- Sc4CoAl3 in P4/mmm: r2SCAN volume of the conventional unit cell (Z = 1) 147.0 Å³
- HfZrSnC in P-3m1: PET-OMat-S (machine-learned potential) unit-cell volume 142.8 Å³, number of atoms in the cell 8
- Ga4Bi3Sb in P-43m: optB88-vdW volume of the unit cell (8 atoms) 265.0 Å³
- La2URu3 in P63/mmc: r2SCAN cell volume (Z = 2) 251.9 Å³
- CuPt-ordered Ga2AsSb in R3m: PET-OMAD-S (machine-learned potential) unit cell volume (hexagonal axes) 306.9 Å³, number of formula units Z 3
- Sc2S3 in R-3c: r2SCAN unit cell volume (hexagonal axes) 635.4 Å³, number of atoms in the cell 30, volume per atom 21.18 Å³
- hcp indium: HSE12s+SOC volume of the conventional unit cell 53.58 Å³, number of atoms in the cell 2
- Pb2Cd2S3Se in R-3m: PET-OMAD-S (machine-learned potential) unit-cell volume (hexagonal axes) 558.2 Å³, number of formula units Z 3, volume per atom 23.26 Å³
- In2BAlN4 in Pm: PBEsol unit cell volume 93.51 Å³, number of formula units Z 1, volume per atom 11.69 Å³
- Mo9Zn7Al20 in Fmmm: OFR2 unit cell volume 2092 Å³, number of atoms in the cell 144, volume per atom 14.53 Å³
- LaAg5F8 in I-4m2: r2SCAN volume of the unit cell (28 atoms) 427.8 Å³
- CsPbSnCl5 in Fmmm: MACE-MPA-0 (machine-learned potential) volume of the conventional unit cell (Z = 8) 2138 Å³
- Sn3SSe2 in C2/m: PBEsol cell volume V (24 atoms) 610.2 Å³
- ZrZn3 in Pm-3m: LDA conventional cell volume (Z = 1) 61.72 Å³
- IrTe3 in Pnnm: r2SCAN+rVV10 cell volume V (16 atoms) 413.4 Å³
- TaS2 (tantalum disulfide) in R-3m: optPBE-vdW conventional cell volume (hexagonal axes, 9 atoms) 185.6 Å³